Calculated properties

| Crystal | Symmetry | System | Theory | Result |
|---|---|---|---|---|
| PdCuAgAu5 | C2/c, monoclinic | - | PET-OMAD-S (machine-learned potential) | shear modulus (Hill average) 32.18 GPa; Young's modulus (Hill average) 90.48 GPa; highest zone-centre vibration of the computed cell 202.2 cm⁻¹; energy of mixing from PdCuAu6 and PdCuAg6 in the I4/mmm structure -10.38 meV/atom; Poisson's ratio (Hill average) 0.406; longitudinal speed of sound in a polycrystal 3.508 km/s |
| ordered Hf0.5Zr0.5O2 | Pc, monoclinic | pair made of silicon incorporated on the hafnium sublattice and tantalum incorporated on the hafnium sublattice, alloy in an ordered configuration | r2SCAN | metastable transition level above valence band (+1/0) 4.07 eV; metastable transition level above valence band (0/-1) 3.96 eV |
| C22H32MnN12O10 | P-1, triclinic | - | r2SCAN+rVV10 | other spins edge below the valence band top 1.64 eV; other spins edge above the conduction band bottom 0.00 eV |
| C13H18ClNO | P-1, triclinic | - | r2SCAN+rVV10 | formation energy -0.14 eV per atom |
| (010) Tb5S7 surface | C2/m, monoclinic | terminated by Tb5S7 over Tb5S7 | r2SCAN | surface energy 1.17 J/m² |
| ordered Mg0.5Zn0.5Se | P-4m2, tetragonal | - | HISS | computed band gap by HISS 3.39 eV; computed excess of the least direct gap over the band gap by HISS 0.00 eV |
| α-Al2O3 | R-3c | Ga on Al's site next to interstitial Cu | r2SCAN | transition level above valence band (+3/+2) 0.51 eV; transition level above valence band (+2/+1) 2.06 eV |
| TiCuSi2 | I4/mmm, tetragonal | - | r2SCAN | field gradient Vzz (Ti) 1.32 ×10²¹ V/m²; field gradient's asymmetry (Ti) 0.00; quadrupole coupling size (Ti) 7.91 MHz; highest NQR line (Ti) 1.69 MHz; field gradient Vzz (Cu) 1.83 ×10²¹ V/m²; field gradient's asymmetry (Cu) 0.00 |